HgBi2Se2S2 (R-3m, #166); r²SCAN+D4; net moment m per formula unit: 0.00 Bohr magnetons
Co5Zr (P6/mmm, #191); HSE06; total magnetic moment: 7.93 μB/formula unit
CoC4N2H4Br2 (Cmmm, #65); r²SCAN+rVV10 (remark: another spin order may be lower); net moment per formula unit: 1.00 μB
Rh2Fe8MoCr (P-4m2, #115); PBEsol (remark: doubtful; another spin order may be lower); net moment: 11.17 μB/formula unit
Ag3Ge5P6 (I-43m, #217); r2SCAN; total magnetic moment per formula unit: 0.00 μB
PtVSe3Te (Pm, #6); vdW-DF2 (remark: another spin order may be lower); magnetic moment: 1.00 μB/formula unit
SnMg2Ba (Pnma, #62); r2SCAN; net moment: 0.00 μB/formula unit
SnCo2 (Pnma, #62); r2SCAN; magnetic moment: 0.00 μB per formula unit
alpha-BBO (BBO); r2SCAN; net moment: 0.00 μB/formula unit
FeSr2Ge2O7 (P-42_1m, #113); r2SCAN; magnetic moment per formula unit: 0.00 μB
Sn3Ni8Mn5 (Pm-3m, #221); r2SCAN; total magnetic moment per formula unit: 23.06 μB
BiMnSc2O6 (R3, #146); PBEsol (remark: another spin order may be lower); magnetic moment: 4.0 μB per formula unit
SnIBr (Pnma); r2SCAN; net moment m per formula unit: 0.00 Bohr magnetons
Al3BC3 (P6_3/mmc, #194); PBE; magnetic moment: 0.00 μB/formula unit
GaCsTe2 (Immm, #71); r2SCAN; magnetic moment: 0.00 μB per formula unit
GaLa3P4 (P2/m, #10); r²SCAN+rVV10; magnetic moment: 0.00 μB/formula unit
Ca4SiTe2 (I-42d, #122); r²SCANh; total spin moment: 0.00 μB/formula unit
Sn2NdSb2 (Fmmm, #69); r²SCAN+rVV10 (remark: 4f moments left out); total spin moment per formula unit: 0.00 μB
Fe2Co3Si (P-3m1); rSCAN; total spin moment per formula unit: 10.87 μB
Sc5Co2Sb (I4/mcm); r2SCAN; net magnetic moment: 0.17 μB per formula unit
H2NiO2 (P3m1, #156); r²SCAN+rVV10 (remark: not the ground state); net moment: 2.0 μB/formula unit
tetragonal perovskite SRO (I4/mcm, #140); r2SCAN; net magnetic moment: 2.04 μB/formula unit
Cu5Se3 (P4_2/mnm, #136); r²SCAN+rVV10; total spin moment: 0.00 μB per formula unit
Li2NiGa (F-43m); PBEsol; total spin moment: 0.00 μB per formula unit
Ir2Ca2O7 (Imma, #74); r2SCAN (remark: the magnetic order is undecided); net magnetic moment: 0.82 μB per formula unit
CuInSe2 (Cmmm); r²SCAN+rVV10; total spin moment: 0.00 μB per formula unit
KSrCa3Co8GaGe7 (P4/nmm); r²SCAN+rVV10 (remark: the magnetic order is undecided); magnetic moment: 0.00 μB per formula unit
ZrV2Ru5Ge2 (R-3m); r2SCAN; magnetic moment per formula unit: 0.00 μB
AgPt4Pd5 (P4/mmm, #123); r2SCAN; total spin moment: 2.32 μB per formula unit
NiDySb (F-43m, #216); r2SCAN (remark: other calculations of this phase find no net moment); net moment: 5.0 μB/formula unit
NpInO4 (Cmmm, #65); r2SCAN; total magnetic moment per formula unit: 0.00 μB
Pt3VS3Se5 (Cm, #8); rVV10 (remark: another spin order may be lower); total moment μ_tot: 1.10 μB per formula unit